Computed values

[r2SCAN+U+rVV10] CsNaV2Cl8 (R-3): computed minimum direct energy gap = 2.26 eV
[DFT-HSE06] orthorhombic strontium molybdate(IV): atomic volume = 12 A^3/atom
[r2SCAN+rVV10] SrIn12Bi6 (R-3, no. 148): partial DOS of Sr 4d states at EF per eV and Sr atom = 0.41, partial DOS of In 5s states at EF per eV and In atom = 0.11, partial DOS of In 5p states at EF per eV and In atom = 0.29, partial DOS of Bi 6s states at EF per eV and Bi atom = 0.033, partial DOS of Bi 6p states at EF per eV and Bi atom = 0.54
[DFT-PBEsol] Fr2KI3 (P-3m1), P-3m1 order with 17% unlike pairs: ΔE relative to the P-3m1 ordered structure (33% unlike pairs) = 0.039 meV per atom
[r2SCAN+SOC] Zr2NiRuSb2 (I-42d), holes (remark: The undoped crystal's own electrons and holes change the coefficient by 10 μV/K or more up to 10¹⁸ per cm³ at 600 K and up to 10¹⁹ at 900 K, and the second set's often at heavier doping and lower temperature too. Those values, of which some even have their sign reversed, hang on the gap, and on giving electrons and holes the same relaxation time. HSE06 gives these bands a gap of 0.83 eV): largest ratio of power factor to scattering time at room temperature = 23 ×10¹⁰ W/(m K² s), largest ratio of power factor to scattering time at 600 K = 53 ×10¹⁰ W/(m K² s), largest ratio of power factor to scattering time at 900 K = 70 ×10¹⁰ W/(m K² s)
[r2SCAN+rVV10] C10H14Cl2N4O7P2 (C2/c, no. 15): nearest-neighbour bond length d(C–Cl) = 1.72 Å
[SCAN] KLaRu2O6 (P4/mmm): electronic density of states near the Fermi level (within about 0.2 eV) = 0.188 states/eV per atom, spin polarisation of the electronic states near the Fermi level = -92.43 %, largest on-site spin moment = 1.363 Bohr magnetons
[DFT-r2SCAN] MnPd10 (C2/m): net spin moment = 0.7 μ_B/atom